Task: estimate the r2SCAN meta-GGA result for RuCo3GeSi3 (space group R3) (remark: another spin order may be lower).
Answer: net magnetic moment 1.22 μB per formula unit

Task: estimate the r2SCAN meta-GGA result for the magnesium iridium gallium boride Mg$_{2}$Ir$_{5}$GaB$_{2}$ (space group P4/mbm).
Answer: net magnetic moment 0.00 μB per formula unit

Q: What does PBE+U give for the sodium manganese molybdenum oxide NaMnMo$_{2}$O$_{8}$ (space group C2/c) (remark: another spin order may be lower)?
A: The net magnetic moment is 4.00 μB per formula unit.

Q: What does r2SCAN meta-GGA give for the magnesium nickel germanide Mg$_{4}$NiGe (space group Cmce)?
A: The net magnetic moment is 0.00 μB per formula unit.

Q: What does r2SCAN meta-GGA give for the tantalum molybdenum cobalt silicide TaMoCo$_{3}$Si (space group R3m)?
A: The net magnetic moment is 1.51 μB per formula unit.

Q: What does r²SCAN+U+rVV10 give for FeI3 (space group Fd-3m)?
A: The net magnetic moment is 0.00 μB per formula unit.

Task: estimate the optB88-vdW result for Cu3Au-type Ni$_{3}$Mn.
Answer: net magnetic moment 4.59 μB per formula unit

Task: estimate the r²SCAN+rVV10 result for Mg$_{3}$As$_{2}$Te$_{2}$Se$_{4}$ (space group R$\bar{3}$m).
Answer: net magnetic moment 0.00 μB per formula unit

Q: What does r2SCAN meta-GGA give for the calcium cobalt arsenide CaCo$_{2}$As$_{2}$ (space group I4/mmm)?
A: The net magnetic moment is 1.66 μB per formula unit.

Task: estimate the DFT (PBE) result for the titanium chromium iron antimonide Ti$_{2}$Cr$_{2}$FeSb$_{2}$ (space group I4/m) (remark: another spin order may be lower).
Answer: net magnetic moment 3.44 μB per formula unit

Q: What does r²SCAN+SOC give for Sn$_{2}$VSe$_{4}$Te$_{2}$ (space group C2/m) (remark: not the ground state)?
A: The net magnetic moment is 1.80 μB per formula unit.

Q: What does rVV10 give for intermetallic Y$_{2}$VAu$_{3}$ (space group R$\bar{3}$m) (remark: another spin order may be lower)?
A: The net magnetic moment is 3.07 μB per formula unit.

Q: What does r²SCAN+U+rVV10 give for R-phase BFO?
A: The net magnetic moment is 0.00 μB per formula unit.

Task: estimate the r²SCAN+rVV10 result for Cu2TiTe3 (space group Pmmn).
Answer: net magnetic moment 0.00 μB per formula unit

Task: estimate the DFT (PBEsol) result for InAl$_{2}$Co$_{3}$Ir$_{3}$Hf$_{3}$ (space group Imm2) (remark: another spin order may be lower).
Answer: net magnetic moment 2.97 μB per formula unit

Q: What does r²SCAN+rVV10 give for the cesium nickel mercury hydride Cs$_{2}$NiHgH$_{6}$ (space group Fm$\bar{3}$m)?
A: The net magnetic moment is 0.00 μB per formula unit.

Q: What does r2SCAN meta-GGA give for D019 MoCo3 (space group P63/mmc)?
A: The net magnetic moment is 0.00 μB per formula unit.

Task: estimate the DFT (PBEsol) result for intermetallic ScMn$_{2}$Al$_{4}$ (space group I4/mmm) (remark: other calculations of this phase find no net moment).
Answer: net magnetic moment 3.20 μB per formula unit

Q: What does r²SCAN+rVV10 give for LaRbSi$_{2}$Te$_{2}$O$_{12}$ (space group C2)?
A: The net magnetic moment is 0.00 μB per formula unit.

Q: What does DFT (PBE) give for Mg$_{3}$S$_{2}$F$_{2}$ (space group R$\bar{3}$m)?
A: The net magnetic moment is 0.00 μB per formula unit.

Q: What does r²SCAN+rVV10 give for Sn$_{2}$TeS (space group Pm)?
A: The net magnetic moment is 0.00 μB per formula unit.

Task: estimate the r²SCAN+rVV10 result for Co(CH4N2S)2(SCN)2 (space group P-1).
Answer: net magnetic moment 0.00 μB per formula unit

Q: What does DFT (PBE) give for ThCr2Si2-type Co$_{2}$SrP$_{2}$ (space group I4/mmm)?
A: The net magnetic moment is 0.80 μB per formula unit.

Q: What does r2SCAN meta-GGA give for the gold gallium antimonide Au$_{2}$GaSb (space group P$\bar{6}$m2)?
A: The net magnetic moment is 0.00 μB per formula unit.